Co6NiTa2Sn2 intermetallic in P3m1
functional: PBEsol
conventional cell volume: 147.7 Å³
number of formula units Z: 1
volume per atom: 13.42 Å³

AgAlSeSO8 in Cm
functional: MACE-MPA-0+D3(BJ) (machine-learned potential)
conventional cell volume (24 atoms): 309.7 Å³

RePtMo2S8 (rhenium platinum molybdenum sulfide) in P-6m2
functional: HSE06+D3(BJ)
conventional cell volume: 204.3 Å³
number of atoms in the cell: 12

MoGaO4 (molybdenum gallium oxide) in Cmmm
functional: r2SCAN
conventional cell volume: 125.1 Å³
number of formula units Z: 2

3R beta-CuCNS in R3m
functional: MACE-MPA-0 (machine-learned potential)
conventional cell volume (hexagonal axes): 215.3 Å³
number of formula units Z: 3
volume per atom: 17.95 Å³

Ba2ZrTiO6 in P4mm
functional: MACE-MPA-0 (machine-learned potential)
conventional cell volume: 143.1 Å³
number of atoms in the cell: 10
volume per atom: 14.31 Å³

Pb3CGe2 in Cm
functional: PET-MAD-S 1.6 (machine-learned potential)
conventional cell volume (24 atoms): 654.9 Å³

CdHfN2 (cadmium hafnium nitride) in R-3m
functional: LDA
conventional cell volume (hexagonal axes): 146.4 Å³
number of formula units Z: 3